DFT results

C8H8N2O3 (P-1)
functional: r2SCAN+rVV10
electron DOS effective mass: 5.7 m_e
effective density of states for electrons at T = 300 K: 3.4e+20 cm^-3
E_CB2 − E_CB1: 0.04 eV
effective mass of a hole (m*_h): 3.4 m_e
density of states effective mass of holes: 7.5 m_e
N_V (300 K): 5.2e+20 cm^-3

NaSb (P21/c)
functional: r2SCAN
net magnetic moment μ: 0.0 Bohr magnetons per atom

SnGe3O8 (Immm), p-type transport
functional: PBEsol on HSE06 bands
high-energy cut-off of the phonon spectrum: 103 meV

Mn2CoSn3 (Cmmm)
functional: PBEsol
formation energy: -0.1 eV atom⁻¹

Zr2Zn (I4/mmm)
functional: r2SCAN
bare conduction-electron plasma energy E_p: 4.08 eV
smallest principal value of unscreened ħω_p: 3.44 eV
ħω of the lowest plasmon: 15.49 eV
solar absorptance of an opaque sample: 43 %
fraction of daylight transmitted by a 10-nm-thick film: 20 %
energy width ΔE of the hyperbolic window: 0.00 eV

Cs2RbUF8 (I-4m2)
functional: r2SCAN+U
net magnetic moment μ: 0.1 Bohr magnetons per atom

Cu2B2SeS3 (C2), Ho on Cu's site, in the growth that favours it most
functional: r2SCAN with HSE06 band edges
remark: further charges may be stable
formation energy in the +2 charge state with the Fermi level at the valence band maximum: 2.24 eV
formation energy in the +1 charge state with the Fermi level at the valence band maximum: 3.73 eV
formation energy in the 0 charge state with the Fermi level at the valence band maximum: 5.28 eV
formation energy in the -1 charge state with the Fermi level at the valence band maximum: 7.70 eV
formation energy in the -2 charge state with the Fermi level at the valence band maximum: 10.02 eV

Ca2Cr(PO4)2·2H2O (P-1)
functional: r2SCAN+U
Cr quadrupolar coupling magnitude: 14.9 MHz
Cr NQR frequency ν_NQR (highest line): 7.48 MHz
EFG tensor eigenvalue V_zz for P: 1.87 ×10²¹ V/m²
(V_xx − V_yy)/V_zz at the P site: 0.56

CaC2-type BaO2
functional: r2SCAN
formation energy: -2.1 eV atom⁻¹
experimental value: formation enthalpy -634 kJ/mol (298 K)

FeCo3 (Pmma)
functional: r2SCAN with spin–orbit coupling
spin part of the magnetisation: 2.24 T

Cd2Zn3O5 (Cmc21)
functional: r2SCAN
density ρ: 6.63 g/cm^3
energy above the convex hull of competing phases: 27 meV/atom
energy of cohesion: 3.53 eV atom⁻¹

Ca3Ga2Te2O12 (I41/acd)
functional: r2SCAN
shear modulus G: 58 GPa
Young's modulus: 145 GPa

TiAg2In (P2/m)
functional: r2SCAN
formation energy: 0.0 eV atom⁻¹

Y3SiTe2 (C2/c)
functional: r2SCAN+rVV10
D(E_F) with spin-orbit interaction: 0.31 per eV per atom

Ta4AlC3 (P63/mmc)
functional: r2SCAN
λ_e-ph: 0.55
percentage of the electron-phonon coupling constant λ from the three lowest branches: 13 %
superconducting transition temperature: 2.7 K
superconducting critical temperature T_c (anisotropic calculation): 3.0 K
Tc (McMillan): 3.2 K
superconducting transition temperature from the Allen–Dynes formula: 3.3 K

La2HfO4 (Cm)
functional: r2SCAN
formation energy: -3.4 eV atom⁻¹

Sm2OSeF2 (P63/m)
functional: r2SCAN
K/G: 1.84
compressional wave velocity: 4.80 km s⁻¹
shear sound velocity: 2.70 km s⁻¹
average sound velocity: 3.00 km s⁻¹
Debye temperature (Θ_D): 347 K
amorphous limit of the lattice thermal conductivity: 0.86 W/mK

CaAs3 (C2/m)
functional: WC
average DOS within approximately ±0.2 eV of the Fermi level: 0.106 states/eV per atom

HfTe5 (010) covered by Ac (111)
functional: r2SCAN+rVV10
work of separation: 1.65 J/m²
minimum distance across the interface d_min: 3.17 Å
Φ(Ac) − Φ(HfTe5): -1.36 eV

Sc6Ni2Ge (Immm)
functional: r2SCAN
ω_p: 1.39 eV
root mean square (RMS) electron velocity on the Fermi surface: 1.63 ×10⁵ m/s
bulk resistivity × electron mean free path: 45.4 ×10⁻¹⁶ Ω m²
smallest principal plasma frequency: 1.27 eV
largest principal value of ω_p: 1.48 eV
figure of merit ρλ along the optimal transport axis: 41.2 ×10⁻¹⁶ Ω m²

Rb8AuIn11 (R-3c)
functional: r2SCANh
calculated band gap E_g: 1.1 eV

CaAu2SnS4 (I222)
functional: r2SCAN+rVV10
calculated direct gap E_g^dir: 1.86 eV
calculated band gap with SOC: 1.30 eV

Au2GeTe (R-3m)
functional: r2SCAN
calculated band gap with SOC: 0.00 eV

BaMn2Ga9 (P6/mmm)
functional: r2SCAN
Mn quadrupolar coupling magnitude: 28.0 MHz
Mn NQR frequency ν_NQR (highest line): 8.39 MHz